Computed values

r²SCAN run on LSO (lutetium oxyorthosilicate) (Lu2SiO5) finished: CV,m at 50 K = 26.4 J/(mol K), CV,m at 100 K = 64.0 J/(mol K), CV,m at 200 K = 114.4 J/(mol K), CV,m at 298 K = 144.0 J/(mol K), CV,m at 600 K = 180.0 J/(mol K), CV,m at 1000 K = 192.0 J/(mol K)